[DFT (r2SCAN)] chalcopyrite beryllium silicon nitride: convex hull distance ΔE_hull = 0.0 meV/atom, E_coh = 5.91 eV per atom, mass density = 3.25 g/cm^3 [experiment: BeSiN2 (wurtzite, P63mc): density 3.12 g/cm³ (pycnometric)]
[DFT (r2SCAN)] AlScMnS4 in Imma, 600 K: third- to second-order force ratio F3/F2 in percent at classical thermal displacements = 27, 4ph percentage of the scattering rate of heat-carrying modes = 17, wave-like tunneling share of κL in percent = 15